First-principles data

| Crystal | Theory | Separation work [J/m²] | Smallest cross-interface atomic separation [Å] | Interfacial dipole energy [eV] |
|---|---|---|---|---|
| hexagonal GaS(0001) deposited on triclinic In4Sn3O12(100), coincidence cell 2 | r²SCAN+rVV10 | 0.393 | 2.81 | -0.440 |